{"compound": "Gd5Au2Sb", "space_group": "I4/mcm", "method": "r2SCAN", "worst-axis ρ0λ [×10⁻¹⁶ Ω m²]": 38.4, "spin polarisation of the current [%]": 2}
{"compound": "Pt7Pd2La3", "space_group": "R-3m, rhombohedral", "method": "r2SCAN", "worst-axis ρ0λ [×10⁻¹⁶ Ω m²]": 28.9}
{"compound": "CuNi3", "space_group": "P-6m2, hexagonal", "method": "r2SCAN", "worst-axis ρ0λ [×10⁻¹⁶ Ω m²]": 18.2}
{"compound": "Y8Ru", "space_group": "P-62m", "method": "r2SCAN", "worst-axis ρ0λ [×10⁻¹⁶ Ω m²]": 80.1}
{"compound": "Pd3Se", "space_group": "Cmcm, orthorhombic", "method": "r2SCAN", "worst-axis ρ0λ [×10⁻¹⁶ Ω m²]": 40.2}
{"compound": "Eu2P3O10", "space_group": "Cm", "method": "r2SCAN", "worst-axis ρ0λ [×10⁻¹⁶ Ω m²]": 995, "spin polarisation of the current [%]": 100}
{"compound": "Sr6PtAg5", "space_group": "Cmmm", "method": "r2SCAN", "worst-axis ρ0λ [×10⁻¹⁶ Ω m²]": 14.7}
{"compound": "Ag3Au6Zn", "space_group": "P21/m", "method": "r2SCAN", "worst-axis ρ0λ [×10⁻¹⁶ Ω m²]": 12.8}
{"compound": "Ti2ZrAg2S6", "space_group": "P-31m, trigonal", "method": "r2SCAN", "worst-axis ρ0λ [×10⁻¹⁶ Ω m²]": 982}
{"compound": "CuBa8Si16", "space_group": "Pm, monoclinic", "method": "r2SCAN", "worst-axis ρ0λ [×10⁻¹⁶ Ω m²]": 522}
{"compound": "FeMgO3", "space_group": "Pnma, orthorhombic", "method": "r2SCAN+U", "worst-axis ρ0λ [×10⁻¹⁶ Ω m²]": 43.2, "spin polarisation of the current [%]": 100}
{"compound": "BiGa2Sr5", "space_group": "I4/mcm, tetragonal", "method": "r2SCAN", "worst-axis ρ0λ [×10⁻¹⁶ Ω m²]": 90.4, "spin polarisation of the current [%]": 7}
{"compound": "ZnCu2Mg8", "space_group": "Immm, orthorhombic", "method": "r2SCAN", "worst-axis ρ0λ [×10⁻¹⁶ Ω m²]": 18.0}
{"compound": "Zn17Pr2", "space_group": "P6_3/mmc, hexagonal", "method": "r2SCAN", "worst-axis ρ0λ [×10⁻¹⁶ Ω m²]": 23.4}
{"compound": "Ba2CaMg2", "space_group": "P21/m", "method": "r2SCAN", "worst-axis ρ0λ [×10⁻¹⁶ Ω m²]": 66.9, "spin polarisation of the current [%]": 7}
{"compound": "Sn3PdLa", "space_group": "Pmn2_1, orthorhombic", "method": "r2SCAN", "worst-axis ρ0λ [×10⁻¹⁶ Ω m²]": 65.3}
{"compound": "In2Sr3Ba2", "space_group": "C2/m, monoclinic", "method": "r2SCAN", "worst-axis ρ0λ [×10⁻¹⁶ Ω m²]": 108, "spin polarisation of the current [%]": 68}
{"compound": "Ti2NiPdAu2Al2", "space_group": "P-4m2", "method": "r2SCAN", "worst-axis ρ0λ [×10⁻¹⁶ Ω m²]": 12.7}
{"compound": "La6Ge2AsSe3", "space_group": "C2/m, monoclinic", "method": "r2SCAN+rVV10", "worst-axis ρ0λ [×10⁻¹⁶ Ω m²]": 51.3}
{"compound": "AuGeTe4", "space_group": "C2/m, monoclinic", "method": "r2SCAN+rVV10", "worst-axis ρ0λ [×10⁻¹⁶ Ω m²]": 19.1}
{"compound": "InZnCa4", "space_group": "C2/c, monoclinic", "method": "r2SCAN", "worst-axis ρ0λ [×10⁻¹⁶ Ω m²]": 86.1}
{"compound": "GaIr2Li4Si", "space_group": "P-4m2, tetragonal", "method": "r2SCAN", "worst-axis ρ0λ [×10⁻¹⁶ Ω m²]": 11.6}
{"compound": "CuNi2Mg2Sc5", "space_group": "P4/mbm, tetragonal", "method": "r2SCAN", "worst-axis ρ0λ [×10⁻¹⁶ Ω m²]": 27.1}
{"compound": "ZrCaSb", "space_group": "I4/mmm, tetragonal", "method": "r2SCAN+rVV10", "worst-axis ρ0λ [×10⁻¹⁶ Ω m²]": 70.4}